According to MACE-MPA-0 (machine-learned potential), PbSnS2 (space group P4/mmm) has a conventional cell volume of 104.6 Å³, a number of formula units Z of 1 and a volume per atom of 26.16 Å³.